Simulation summary

We ran r²SCAN+rVV10 on GaSeS (#1) and found that its C44 is 28.2 GPa, its C55 is 19.2 GPa, its C66 is 15.1 GPa, its C14 is -6.1 GPa, its C15 is -4.8 GPa and its C16 is -2.2 GPa.

When Al_i in Al2Mo3O12 (#60) is calculated with r²SCAN with HSE06 band edges (remark: further charges may be stable), the 0–0 transition energy for electron capture starting from charge state +3 is 3.35 eV, the structural relaxation energy after a defect of charge +3 captures an electron is 1.66 eV, the mean phonon energy ħω for electron capture at q = +3 is 36 meV, the S (Huang–Rhys, lower bound) for e⁻ capture at q = +3 is 45.6, the classical barrier height Eb for radiationless electron capture at defect charge +3 is 0.43 eV and the peak photon energy emitted if electron capture by the +3 charge state is radiative is 1.69 eV.

When K5Na3Cl8 (#166) is calculated with r²SCAN+rVV10, the average net Bader charge per K atom is 0.84 e, the average net Bader charge per Na atom is 0.89 e and the average net Bader charge per Cl atom is -0.86 e.

When Pu4MoO10 (#166) is calculated with HSE, the computed energy band gap is 1.65 eV.

We ran r²SCAN+rVV10 on FrCu2Cl3 (#63) and found that its E_above_hull is 22 meV atom⁻¹, its ρ_calc is 5.02 g cm⁻³ and its formation energy with SOC is -1.187 eV per atom.

We ran r²SCAN on Sc3Rh2Al (#123) and found that its resistivity–mean free path product along the worst axis is 24.5 ×10⁻¹⁶ Ω m².

We ran r²SCAN on MnFeRhGa (P-4m2) and found that its magnetisation μ0M is 0.48 T and its DOS spin polarization at EF is -59 %.

When holes in Bi3AsS3 (#11) is calculated with HSE06 + SOC, the S at carrier concentration 1e+18 cm⁻³ and T = 300 K is 116 μV K⁻¹, the S at carrier concentration 1e+19 cm⁻³ and T = 300 K is 198 μV K⁻¹, the S at carrier concentration 1e+20 cm⁻³ and T = 300 K is 83 μV K⁻¹ and the S at carrier concentration 1e+21 cm⁻³ and T = 300 K is 33 μV K⁻¹.

When Al_i in CuPt-ordered GaAlAs2 is calculated with r²SCAN with HSE06 band edges, the (+/0) charge transition level above the VBM is 1.70 eV and the (+/0) charge transition level below the CBM is 0.01 eV.

We ran r²SCAN+rVV10 on amorphous gallium-zinc-oxygen (28.6 at.% Ga, 14.3 at.% Zn and 57.1 at.% O) (remark: a learned potential made the glass) and found that its density d is 5.30 g cm⁻³.

We ran GGA-PBEsol on W2FeB2 (P4/mbm) and found that its PBEsol-calculated μ_0M_s is 0.00 T.

When InAlSe2 (C2/c) is calculated with r²SCAN + SOC (remark: The undoped crystal's own electrons and holes change the coefficient by 10 μV/K or more up to 10¹⁸ per cm³ at 600 K and up to 10¹⁹ at 900 K, and the second set's often at heavier doping and lower temperature too. Those values, of which some even have their sign reversed, hang on the gap, and on giving electrons and holes the same relaxation time. r2SCAN usually makes a gap too narrow. HSE06 gives these bands a gap of 0.56 eV), the undoped Seebeck coefficient α at 300 K (scattering rate ∝ DOS) is -521 μV K⁻¹, the undoped Seebeck coefficient α at 600 K (scattering rate ∝ DOS) is -295 μV K⁻¹ and the undoped Seebeck coefficient α at 900 K (scattering rate ∝ DOS) is -220 μV K⁻¹.